Calculated properties

We ran HISS+SOC on Ba2NiPd3P8 (P-4m2) and found that its conventional cell volume (14 atoms) is 266.6 Å³. When WZn3 (Pm-3m) is calculated with r2SCAN, the unit-cell volume is 55.82 Å³, the number of formula units Z is 1 and the volume per atom is 13.95 Å³. We ran r2SCAN on HoMg2Co9 (R-3m) and found that its cell volume V (hexagonal axes, 36 atoms) is 482.8 Å³. When BeZnSnPbP4 (I-4) is calculated with HSE06, the unit cell volume (16 atoms) is 347.0 Å³. We ran PET-OMAD-S (machine-learned potential) on Cs4BiSb3N4 (Cm) and found that its cell volume V (Z = 2) is 904.7 Å³. We ran Stillinger-Weber (force field) on Cd5HgSSe5 (P3m1) and found that its cell volume V is 326.7 Å³ and its number of atoms in the cell is 12. We ran PBEsol on LaSn (Pm-3m) and found that its unit cell volume (Z = 1) is 59.43 Å³. When ordered Ge0.125Si0.875C (Pm) is calculated with r2SCAN, the volume of the unit cell is 168.5 Å³ and the number of atoms in the cell is 16. We ran PET-OMat-S (machine-learned potential) on Hf2MoN3 (Immm) and found that its unit cell volume is 134.4 Å³ and its number of atoms in the cell is 12. When Hf2InN (R3m) is calculated with PBEsol, the volume of the conventional unit cell (hexagonal axes, Z = 3) is 197.2 Å³. We ran r2SCAN on CaHf(BO3)2 (R-3) and found that its volume of the conventional unit cell (hexagonal axes) is 337.2 Å³ and its number of formula units Z is 3. When Cs4BeSeF4 (P3m1) is calculated with r2SCAN, the unit-cell volume (10 atoms) is 270.1 Å³ and the volume per atom is 27.01 Å³. When ScRhO3 (R3c) is calculated with HSE06, the unit-cell volume (hexagonal axes) is 328.8 Å³ and the number of atoms in the cell is 30. We ran PBE on ordered Sc0.4Ga0.4Al0.2N (I-4m2) and found that its volume of the conventional unit cell (20 atoms) is 254.5 Å³. We ran r2SCAN on MoCo5 (P-62m) and found that its cell volume V (6 atoms) is 67.92 Å³. We ran r2SCAN on PtSc7B24O48 (P1) and found that its volume of the unit cell (Z = 1) is 902.4 Å³. When In4Pa2O11 (P2) is calculated with r2SCAN, the unit cell volume is 222.0 Å³ and the number of formula units Z is 1. When Fe6Al9Ge (P4mm) is calculated with r2SCAN, the volume of the conventional unit cell is 199.7 Å³ and the number of formula units Z is 1. When Pt3Cd3Sn2 (Pm) is calculated with PBEsol, the cell volume V (8 atoms) is 153.5 Å³. We ran r2SCAN on CuHg2BS4 (C2) and found that its volume of the conventional unit cell is 308.2 Å³ and its number of atoms in the cell is 16. When MoGeSi (I4mm) is calculated with MACE-MPA-0 (machine-learned potential), the cell volume V is 86.85 Å³ and the number of formula units Z is 2. When CuAu2AgIn (P3m1) is calculated with HSE06, the unit cell volume is 95.27 Å³, the number of formula units Z is 1 and the volume per atom is 19.05 Å³. When LaIr3 (R-3m) is calculated with PBEsol, the conventional cell volume (hexagonal axes) is 653.3 Å³ and the number of formula units Z is 9. When LiSc2MoSi2 (P21/m) is calculated with r2SCAN, the volume of the conventional unit cell (12 atoms) is 206.5 Å³. We ran r2SCAN on CoNi4Sb4Te (Cmcm) and found that its unit cell volume is 691.2 Å³ and its number of atoms in the cell is 40. We ran r2SCAN on Mg4Ir3RhPt4Zn4 (P-43m) and found that its unit-cell volume is 228.6 Å³ and its number of formula units Z is 1. When TaNbW (Fmm2) is calculated with r2SCAN, the conventional cell volume (Z = 4) is 206.4 Å³. When Mg3CdZn2S6 (P3m1) is calculated with PBEsol, the cell volume V is 261.1 Å³ and the number of formula units Z is 1. We ran r2SCAN on Y3PS6 (Cmc21) and found that its unit-cell volume (40 atoms) is 952.0 Å³. When AlB2-type magnesium diboride is calculated with r2SCAN, the unit cell volume is 28.61 Å³ and the number of atoms in the cell is 3. We ran LDA on WCu (P4/mmm) and found that its cell volume is 26.52 Å³, its number of atoms in the cell is 2 and its volume per atom is 13.26 Å³. When TiNbGe2Si2 (F222) is calculated with PBEsol, the cell volume (24 atoms) is 357.1 Å³ and the volume per atom is 14.88 Å³.